Calculated properties

According to r2SCAN meta-GGA, Ir4HfMg3 (space group Im-3m) has a total magnetization per formula unit of 0.00 μB.
At the r2SCAN meta-GGA level, Re2CuBa4O12 (space group C2/m) shows a total magnetization per formula unit of 1.00 μB.
According to DFT (PBEsol), NbRuBa2O6 (space group Pmmm) (remark: another spin order may be lower) has a total magnetization per formula unit of 0.98 μB.
At the HSE06 hybrid DFT level, BaLaFeHfO6 (space group Pc) shows a total magnetization per formula unit of 0.00 μB.